compound  symmetry  case  functional  remark  result
CdSiN$_{2}$  I-42d  +1.2% equibiaxial strain in (001)  r2SCAN  without LO-TO splitting  highest Γ-point phonon frequency 915 1/cm
NdMgNi$_{4}$H$_{4}$  Pmn2$_{1}$  -  r2SCAN  -  shear modulus μ 52.0 GPa; E 136 GPa; Poisson's ratio 0.31; theoretical density 6.74 g cm⁻³; K 119 GPa; elastic anisotropy (universal index) 0.23
Zr$_{5}$Ir$_{3}$  P6$_{3}$/mcm  -  r2SCAN  -  √⟨u²⟩ per Cartesian component for Zr at 298 K 0.079 Å; √⟨u²⟩ per Cartesian component for Ir at 298 K 0.080 Å
CoGaAl2  Cmcm  -  r2SCAN  -  elastic stiffness C44 72.2 GPa; elastic stiffness C55 99.7 GPa; elastic stiffness C66 87.4 GPa